Calculated properties

| formula | symmetry | theory | cell volume per atom [Å3/atom] |
|---|---|---|---|
| Pt2PdGa | Fmmm | GGA-PBEsol | 15 |
| Cu$_6$Al$_2$CrTiO$_{10}$ | Cm, no. 8 | r2SCAN+U | 11 |